[r2SCAN+rVV10] NiAuBi3 in P21/m (remark: metallic, and in good metals electrons carry most of the heat): bulk over shear modulus = 3.27, longitudinal sound speed = 2.64 km/s, transverse sound speed = 1.23 km/s, mean sound speed = 1.39 km/s, Debye temperature = 142 K, minimum lattice thermal conductivity = 0.34 W/(m K)
[r2SCAN with HSE06 band edges] Ga4As3P in P-43m, interstitial As, in the growth that favours it most: formation energy with Fermi level in mid gap = 3.76 eV
[DFT (r2SCAN)] Sr2GdOsO6 in P21/c: Curie Weiss temperature = -107 K
[DFT (r2SCAN)] CeY3S6 in P21/m, (30-1) surface, ending in S over 2 S: surface energy = 0.7 J/m2
[DFT (r2SCAN)] LiGaGe in P63mc: field gradient's asymmetry (Ge) = 0.00, quadrupole coupling size (Ge) = 13.0 MHz, highest NQR line (Ge) = 2.17 MHz
[rSCAN] Ag3BiSe4 in P-43m: volume = 28 Å³/atom
[DFT (r2SCAN)] NbCrB4 in Immm: formation energy = -0.5 eV/atom
[DFT (r2SCAN)] Mg3NiRh2In3 in P-62m: electrons per atom (filled shells, In 5p) = 2.6, band centre from the Fermi level (filled shells, In 5p) = -3.29 eV
[r2SCAN+rVV10] Ba2LaPt in Amm2: magnetisation = 0.012 T, spin polarisation at Fermi level = -4 %
[PET-MAD-S 1.6 (machine-learned potential)] Ti3Nb2Pd in P4/mmm: lowest optical phonon at the zone centre (negative if imaginary) = 92.50 cm⁻¹
[DFT (r2SCAN)] ScHfCo4 in F-43m, spin-restricted: volume = 13 Å³/atom
[DFT (r2SCAN)] ZrRhSb in F-43m: strongest infrared line = 207 cm-1, strongest infrared line's intensity = 948 km/mol, total infrared intensity = 1024 km/mol, highest polar longitudinal frequency = 246 cm-1
[DFT (r2SCAN)] Mg4TiTa3N8 in R-3m: theoretical band gap = 0.0 eV
[DFT (r2SCAN)] Pd4AuB in C2/c: nearest neighbours (Pd–B) = 2.05 Å, nearest neighbours (Pd–Au) = 2.80 Å
[DFT (r2SCAN)] ordered Hf0.5Zr1.5Co in Fmm2: plasma frequency = 2.52 eV, rms Fermi velocity = 2.38 ×10⁵ m/s, resistivity times mean free path = 19.8 ×10⁻¹⁶ Ω m², lowest plasma frequency = 2.36 eV, highest plasma frequency = 2.63 eV, resistivity times mean free path along best axis = 18.2 ×10⁻¹⁶ Ω m²
[DFT (PBEsol)] MgSe in R3m: transverse speed of sound in a polycrystal = 2.124 km/s, elastic Debye temperature = 239.9 K